With r2SCAN, quasi-harmonic to first order, at constant pressure, with the electrons' part, if any, we obtain for Sr-åkermanite (MgSr2Si2O7) (space group P-421m) a r2SCAN isobaric heat capacity at 300 K of 212 J/(mol K).
With r2SCAN, quasi-harmonic to first order, at constant pressure, we obtain for half-Heusler FeTaSb (space group F-43m) a r2SCAN isobaric heat capacity at 300 K of 69.6 J/(mol K).
Calculations on Co2BaGe2O7 (space group Cmcm) with r2SCAN, quasi-harmonic to first order, at constant pressure, with the electrons' part, if any yield a r2SCAN isobaric heat capacity at 300 K of 230 J/(mol K).
With r2SCAN, quasi-harmonic to first order, at constant pressure, with the electrons' part, if any, we obtain for Zr5Ge3B (space group P63/mcm) a r2SCAN isobaric heat capacity at 300 K of 209.7 J/(mol K).
Calculations on pretulite (ScPO4) with r2SCAN, quasi-harmonic to first order, at constant pressure, with the electrons' part, if any yield a r2SCAN isobaric heat capacity at 300 K of 97.2 J/(mol K). Experiment gives it a heat capacity of 93.05 J/(mol K) (298 K).
Calculations on gamma-Ag10Te4Br3 with r2SCAN, quasi-harmonic to first order, at constant pressure, with the electrons' part, if any yield a r2SCAN isobaric heat capacity at 300 K of 437 J/(mol K).
With r2SCAN, quasi-harmonic to first order, at constant pressure, we obtain for BeB2S4 (space group I-42m) a r2SCAN isobaric heat capacity at 300 K of 123.9 J/(mol K).
With r2SCAN, quasi-harmonic to first order, at constant pressure, with the electrons' part, if any, we obtain for Ni2LaP2 (space group I4/mmm) a r2SCAN isobaric heat capacity at 300 K of 117.5 J/(mol K).
With r2SCAN, quasi-harmonic to first order, at constant pressure, we obtain for cubic ZnLiSb a r2SCAN isobaric heat capacity at 300 K of 71.4 J/(mol K).
With r2SCAN, quasi-harmonic to first order, at constant pressure, with the electrons' part, if any, we obtain for Al9Co3Y2 (space group Cmcm) a r2SCAN isobaric heat capacity at 300 K of 316 J/(mol K).
Calculations on PdZnCs2F6 (space group Fm-3m) with r2SCAN+rVV10, quasi-harmonic to first order, at constant pressure yield a r2SCAN isobaric heat capacity at 300 K of 234 J/(mol K).
Calculations on SrS2 (space group I4/mcm) with r2SCAN, quasi-harmonic to first order, at constant pressure yield a r2SCAN isobaric heat capacity at 300 K of 70.2 J/(mol K).
Calculations on AcB2C2 (space group P4/mbm) with r2SCAN, quasi-harmonic to first order, at constant pressure yield a r2SCAN isobaric heat capacity at 300 K of 73.5 J/(mol K).